DFT results

Calculations on AlSn2Se5F [P21/c] with r2SCAN+rVV10 yield a net moment of 0.00 μB/formula unit.

With r²SCAN, we obtain for Ti2Co4GaAl [P4/mmm] a net moment of 0.00 μB/formula unit.